{"compound": "triclinic Ca₂C₄N₄Se₃S", "space_group": "P1", "method": "DFT-r2SCAN", "unit-cell volume (14 atoms) [Å³]": 260.0}